Simulation summary

When tetragonal Ca2MgZn3Ga4 [P-4m2, no. 115] is calculated with r²SCAN, the plasma frequency is 5.76 eV, the rms Fermi velocity is 7.97 ×10⁵ m/s, the resistivity times mean free path is 12.3 ×10⁻¹⁶ Ω m², the lowest plasma frequency is 4.87 eV, the highest plasma frequency is 6.16 eV and the resistivity times mean free path along best axis is 11.0 ×10⁻¹⁶ Ω m². When orthorhombic K2HgSnTe2Se2 [Fmm2, no. 42] is calculated with r²SCAN+rVV10, the energy above hull is 14 meV/atom, the cohesive energy is 2.83 eV/atom, the density is 5.39 g/cm³ and the formation energy with spin-orbit coupling is -0.773 eV/atom. When trigonal Ba3U2VO9 [P-3m1, no. 164] is calculated with r²SCAN+U, the distance to the next valence band of its spin is 0.00 eV. When rhombohedral Eu3SbO6 [R-3, no. 148] is calculated with r²SCAN, the mean Bader basin volume (Eu) is 18.0 Å³, the mean Bader basin volume (Sb) is 9.2 Å³ and the mean Bader basin volume (O) is 15.6 Å³. We ran r²SCAN shifted to the HSE06 gap on trigonal KLiBiF6 [P-31c, no. 163] and found that its refractive index at long wavelengths is 1.53, its electronic permittivity is 2.34, its refractive index at 589 nm is 1.56 and its birefringence at long wavelengths is 0.035. When orthorhombic KYLuF7 [Amm2, no. 38] is calculated with GGA-PBEsol, the energy of formation is -3.85 eV per atom. When tetragonal Zn2SnGeP4 [I-4, no. 82] is calculated with r²SCAN+rVV10, the energy of formation is -0.27 eV per atom. When cubic Nb3S [Pm-3n, no. 223] is calculated with GGA-PBEsol, the energy of formation is -0.28 eV per atom. We ran HSE06+BSE on trigonal SP2O6F2 [P-3, no. 147] and found that its binding energy of the lowest direct exciton is 1.015 eV, its energy of the lowest bright exciton is 3.810 eV and its refractive index at 589 nm with excitons is 2.021. When monoclinic Y4PdSe2S [P2/m, no. 10] is calculated with r²SCAN, the computed band gap is 0.00 eV. We ran r²SCAN+rVV10 on triclinic C14H32B2MnO18 [P-1, no. 2] and found that its electrons per atom (filled shells, C 2p) is 2.6, its band centre from the valence band top (filled shells, C 2p) is -5.65 eV, its electrons per atom (filled shells, O 2p) is 4.9 and its band centre from the valence band top (filled shells, O 2p) is -5.71 eV. When Ca3La3As2PS3 [Cm] is calculated with LAK, the computed band gap is 1.25 eV.